DFT results

DFT-r2SCAN predicts that MnFe3Al4 (P4/mmm) has a volume of the unit cell (Z = 1) of 104.3 Å³ and a volume per atom of 13.04 Å³.
DFT-PBEsol gives rhombohedral LiDySe2 (R-3m) a cell volume V (hexagonal axes) of 265.9 Å³, a number of atoms in the cell of 12 and a volume per atom of 22.16 Å³.
r²SCAN+rVV10 predicts that triclinic Sr2RuIO6 (P-1) has a unit cell volume (80 atoms) of 1231 Å³ and a volume per atom of 15.39 Å³.
PET-MAD-S 1.6+D3(BJ) (machine-learned potential) gives zircon-type YAsO4 (I4_1/amd) a cell volume (Z = 4) of 312.2 Å³.